According to r2SCAN meta-GGA, tetragonal Ca₄AgO₅ in I4/m has a mass per unit volume of 4.28 g/cm3, an energy relative to competing phases of 41 meV per atom, a cohesive energy of the solid of 5.13 eV/atom and a DOS at EF of 0.42 per eV per atom.
According to HSE06 hybrid DFT, tetragonal Y₃Co₂Ga in P4/mmm (-1.5% biaxial strain in the (001) plane) has a lowest ω_opt(Γ) (< 0 if imaginary) of 87.23 cm⁻¹.
According to r2SCAN+rVV10, orthorhombic BaCa₂MgSe₄ in Cmcm has an elastic stiffness C44 of 7.5 GPa, an elastic stiffness C55 of 28.2 GPa and an elastic stiffness C66 of 36.7 GPa.
At the r2SCAN + spin-orbit coupling level, orthorhombic PrAsS in Pnma (remark: The undoped crystal's own electrons and holes change the coefficient by 10 μV/K or more up to 10¹⁸ per cm³ at 300 K, up to 10¹⁹ at 600 K and up to 10²⁰ at 900 K, and the second set's often at heavier doping and lower temperature too. Those values, of which some even have their sign reversed, hang on the gap, and on giving electrons and holes the same relaxation time. r2SCAN usually makes a gap too narrow. In the DFT code and without spin-orbit coupling, HSE06 gives these bands a gap of 0.05 eV) shows an intrinsic carrier concentration at 300 K of 1e+18 cm^-3, an intrinsic carrier concentration at 600 K of 7.8e+18 cm^-3 and an intrinsic carrier concentration at 900 K of 2.2e+19 cm^-3.
According to GGA-PBEsol, tetragonal HfTiGe₂O₈ in I-4 (+1.6% biaxial strain in the (001) plane, other dimensions held) has a computed Eg (direct) of 2.527 eV.
According to r2SCAN+rVV10, tetragonal FePt (101)/monoclinic SrGa₄O₇ (100) has a shortest distance across the interface of 1.96 Å and an interfacial dipole of -0.96 eV.
At the optB88-vdW level, monoclinic BiAsSe₂Te in P2₁/m (at 3 GPa) (remark: without LO-TO splitting) shows a highest Γ-point phonon frequency of 207 cm⁻¹.
According to r2SCAN+rVV10, elpasolite Cs₂KScCl₆ has a Pugh's ductility index (B/G) of 2.08, a speed of longitudinal sound waves of 3.56 km s⁻¹, a transverse speed of sound of 1.93 km s⁻¹, a mean sound velocity vm of 2.15 km s⁻¹, a Debye temp. of 203 K and a minimum lattice thermal conductivity of 0.41 W m-1 K-1.
According to r2SCAN meta-GGA, cubic V₂WMo in Fm-3m has a K0 of 248 GPa.
According to r2SCAN with HSE06 band edges, the Scᵢ defect in cubic Y₃ScO₆ in Ia-3 (in the growth that favours it most) has a formation energy (charge +3, Fermi level at VBM) of -9.43 eV, a formation energy (charge +2, Fermi level at VBM) of -5.71 eV, a formation energy (charge +1, Fermi level at VBM) of -1.27 eV, a formation energy (charge 0, Fermi level at VBM) of 3.34 eV, a formation energy (charge -1, Fermi level at VBM) of 8.16 eV and a formation energy (charge -2, Fermi level at VBM) of 13.28 eV.
According to r2SCAN meta-GGA, ScPd3Ge2 in C2/m has a N(EF) of 0.51 per eV per atom.
At the r2SCAN meta-GGA level, Ca2LaSn in P4/mmm shows a mean interband ε″ (800–2500 nm) of 19.